{"compound": "yttrium copper oxide (Y6Cu11O24)", "space_group": "P-1, triclinic", "method": "r2SCAN+U", "volume of the conventional unit cell [Å³]": 454.3, "number of formula units Z": 1}
{"compound": "Ba2IrCu intermetallic", "space_group": "R3m, rhombohedral", "method": "SOGGA11", "cell volume V (hexagonal axes, 12 atoms) [Å³]": 477.2}